{"compound": "Li4Sc3InTe8", "space_group": "No. 12", "method": "DFT (r2SCAN)", "conventional cell volume [Å³]": 835.9, "number of formula units Z": 2}
{"compound": "C12H22CdCl2N4S2", "space_group": "No. 2", "method": "r2SCAN+rVV10", "conventional cell volume (Z = 1) [Å³]": 445.9, "volume per atom [Å³]": 10.37}
{"compound": "InVCGe", "space_group": "No. 160", "method": "PET-OMat-S (machine-learned potential)", "conventional cell volume (hexagonal axes, 12 atoms) [Å³]": 233.7, "volume per atom [Å³]": 19.48}
{"compound": "Fe2Co3Si", "space_group": "No. 65", "method": "DFT (r2SCAN)", "conventional cell volume [Å³]": 133.9, "number of atoms in the cell": 12}
{"compound": "Ti9Sn2B4S5", "space_group": "No. 156", "method": "DFT (PBE)", "conventional cell volume (20 atoms) [Å³]": 277.0}
{"compound": "Zr2FeSb2", "space_group": "Pmn21", "method": "DFT (r2SCAN)", "conventional cell volume [Å³]": 215.1, "number of atoms in the cell": 10, "volume per atom [Å³]": 21.51}
{"compound": "BaCaMgTe3", "space_group": "No. 160", "method": "DFT (r2SCAN)", "conventional cell volume (hexagonal axes, 18 atoms) [Å³]": 670.0}
{"compound": "face-centered cubic platinum", "method": "DFT (r2SCAN)", "conventional cell volume (4 atoms) [Å³]": 61.31}
{"compound": "Cu3WSe5", "space_group": "P-3", "method": "r2SCAN+rVV10", "conventional cell volume [Å³]": 1427, "number of formula units Z": 8}
{"compound": "TlCu3Se2", "space_group": "No. 12", "method": "MACE-MPA-0 (machine-learned potential)", "conventional cell volume (24 atoms) [Å³]": 488.4}
{"compound": "TaRuCo2", "space_group": "P4/mmm", "method": "DFT (PBE)", "conventional cell volume [Å³]": 52.10, "number of atoms in the cell": 4}
{"compound": "Lu2Au2Sn", "space_group": "P42/mnm", "method": "SevenNet-0 (machine-learned potential)", "conventional cell volume [Å³]": 453.6, "number of atoms in the cell": 20}
{"compound": "Co2InP", "space_group": "No. 4", "method": "DFT (PBEsol)", "conventional cell volume (8 atoms) [Å³]": 108.0}
{"compound": "Ba2Cu5Zn5", "space_group": "No. 47", "method": "DFT (r2SCAN)", "conventional cell volume [Å³]": 218.6, "number of formula units Z": 1}
{"compound": "pentaniobium trisilicide", "space_group": "No. 140", "method": "DFT (PBEsol)", "conventional cell volume [Å³]": 506.3, "number of formula units Z": 4, "volume per atom [Å³]": 15.82}
{"compound": "TaVTe", "space_group": "No. 129", "method": "DFT (PBE)", "conventional cell volume (Z = 2) [Å³]": 126.3, "volume per atom [Å³]": 21.05}